Computed values

1. Y3Si5 in P-62m: r2SCAN meta-GGA modulus of rigidity (G) 63 GPa, elastic modulus 149 GPa
2. RuRb₂ClBr₅ in I4mm, No. 107: DFT (PBEsol) lowest Γ-point phonon frequency excluding acoustic modes (imaginary reported as negative) 24.42 cm-1
3. NpRb₂Cs₃O₆ in C2/m, No. 12: r2SCAN meta-GGA ⟨V_Bader⟩(Cs) 34.0 Å3, ⟨V_Bader⟩(Rb) 25.6 Å3, ⟨V_Bader⟩(Np) 13.4 Å3, ⟨V_Bader⟩(O) 16.5 Å3
4. non-crystalline Fe₄₈Co₄₀P₁₂: r2SCAN meta-GGA (remark: a learned potential made the glass) mass density 7.78 g/cm³